Computed values

## Rb2NiRh3F12 (space group R-3m)
r2SCAN+U results
calculated energy band gap: 0.00 eV

## Sr₃Ga₃Ge₂SbO₁₄ (space group P321), ε_biax = +3% in the (0001) plane
GGA-PBEsol results
calculated energy band gap: 2.95 eV